Q: What does r²SCAN give for Tc$_2$Nd$_2$O$_7$ [Fd$\bar{3}$m, no. 227]?
A: The largest local spin moment inside an atomic sphere, neglecting 4f moments is 1.71 Bohr magnetons and the energy of the most stable non-altermagnetic spin configuration with respect to the most stable altermagnetic one is -6.2 meV per magnetic atom.